Simulation summary

r2SCAN meta-GGA run on RhIrCuGa (space group F4̄3m) finished: formation energy from the elements = -0.29 eV atom⁻¹
DFT (PBEsol) run on La4Pt3Au (space group Pmm2) finished: calculated Eg = 0.00 eV
HSE06 hybrid DFT run on Ag₆TcF₁₂ (space group R3̄) finished: calculated energy gap for one spin direction = 3.83 eV
r2SCAN+rVV10 run on HfTe₂ (space group P6₃mc) finished: interband absorption edge = 0.83 eV, Q_LSP (−ε′/ε″) at 633 nm = 0.24, opaque-surface solar absorptance α_sol = 57 %, width of the hyperbolic region = 0.00 eV, ⟨ε2^inter⟩ (800–2500 nm) = 8.9
r2SCAN meta-GGA run on Ba2Cr2OSe2F2 (space group I4/mmm) (remark: not the ground state; without LO-TO splitting) finished: highest Γ-point phonon frequency = 360 cm^-1
r2SCAN meta-GGA run on HfZrO₄ (space group I4₁md) finished: root-mean-square displacement of Hf along one axis at 298 K = 0.060 Å, root-mean-square displacement of Zr along one axis at 298 K = 0.063 Å, root-mean-square displacement of O along one axis at 298 K = 0.075 Å
r2SCAN meta-GGA run on Sr4Hf3O10 (space group Cmce) finished: electron effective mass = 0.87 m₀
r2SCAN+rVV10 run on orthorhombic YSi(001)/orthorhombic AlGaN₂(010) [wurtzite (10-10)] (remark: this method failed a lab check: work of separation) finished: work of separation (WoS) = 2.48 J m⁻²
r2SCAN meta-GGA run on ScZrFe₄ (space group F4̄3m) finished: maximum local moment m_max = 2.51 μB, saturation magnetization = 0.92 T, abs(P(EF)) = 19 %, energy by which FM order is favored over the best competing order = 177 meV per magnetic atom
r2SCAN meta-GGA run on PrCd₃P₃ (space group P6₃/mmc) finished: frequency-pressure slope of the highest phonon mode = 8.1 cm-1/GPa, Grüneisen constant of the highest-frequency vibration = 1.76, lowest mode Grüneisen parameter γi, excluding modes below 50 cm-1 = 0.4, K = 67 GPa
r2SCAN meta-GGA run on Mg3ZnS4 (space group P-43m) finished: magnetic moment = 0.00 Bohr magnetons per atom
r2SCAN meta-GGA run on Sr₂Pd₂In (space group Immm) finished: magnetic moment = 0.07 Bohr magnetons per atom
r2SCAN meta-GGA run on Rb₄K₂Be₂O₅ (space group C2/m) finished: formation energy from the elements = -1.78 eV atom⁻¹
r2SCAN meta-GGA run on Rh₂PdZn₉ (space group P4/mmm) finished: stiffness coefficient c11 = 171 GPa, stiffness coefficient c12 = 135 GPa, stiffness coefficient c13 = 124 GPa, stiffness coefficient c33 = 178 GPa, stiffness coefficient c44 = 74.7 GPa, stiffness coefficient c66 = 82.1 GPa
r2SCAN meta-GGA run on Co₂Ni₈Pd (space group C2/m) finished: plasma energy ħω_p = 5.52 eV, RMS Fermi velocity = 3.63 ×10⁵ m/s, electrical resistivity times electron MFP = 8.42 ×10⁻¹⁶ Ω m², minimum plasma frequency = 5.27 eV, maximum plasma frequency = 5.86 eV, electrical resistivity times electron mean free path (ρ·λ) for transport along the best axis = 7.84 ×10⁻¹⁶ Ω m²
r2SCAN meta-GGA run on SrRh₆SiAs₃ (space group P6̄m2), (101̄0) surface, 2 As termination above Rh finished: E_vac − EF = 4.35 eV
r2SCAN meta-GGA run on BiOs2O6 (space group C2/c) finished: magnetic moment = 0.00 Bohr magnetons per atom
HSE06 hybrid DFT run on Ir₂CuAl (space group Fm3̄m) finished: N(E) within ~0.2 eV of EF = 0.508 states/eV per atom, average Fermi velocity = 7.103 10⁵ m/s
r2SCAN+U run on ZnMn2O4 (space group I41/amd), (101) surface, ending in half a plane of Mn over Zn finished: perpendicular relaxation of the outermost manganese atoms away from the slab's central plane = -0.09 Å
DD-RSH-CAM run on zircon-type ScVO₄, Mo_V (remark: further charges may be stable) finished: (+/0) donor level above the valence band = 4.49 eV, (+/0) donor level below the conduction band = 1.15 eV
r2SCAN meta-GGA run on Pd7ZnSb2 (space group I4/mmm) finished: electric field gradient Vzz at Zn = -0.28 ×10²¹ V/m², η of the EFG at Zn = 0.00, magnitude of e²qQ/h at the Zn site = 0.832 MHz, position of the highest-frequency peak in the zinc NQR spectrum = 0.249 MHz, electric field gradient Vzz at Sb = -8.88 ×10²¹ V/m², η of the EFG at Sb = 0.00
r2SCAN meta-GGA run on Mo₃CrRh₄ (space group I4/mmm) finished: Mo 4d orbital occupancy per atom = 5.1, normalized first moment of the occupied Mo 4d projected density of states about EF = -2.86 eV, Cr 3d orbital occupancy per atom = 5.0, normalized first moment of the occupied Cr 3d projected density of states about EF = -2.09 eV, Rh 4d orbital occupancy per atom = 8.2, normalized first moment of the occupied Rh 4d projected density of states about EF = -3.22 eV
r2SCAN+rVV10 run on Sr₃CuAu₂ (space group Pnma), (201) surface finished: E_surf = 0.69 J m⁻²
r2SCAN+rVV10 run on RbPt2Se3 (space group R-3m) finished: electron effective mass = 0.39 m₀